Computed values

When a sheet of MoSSe is calculated with GFN1-xTB (tight binding), the average in-plane Young's modulus of the sheet is 76.30 N/m.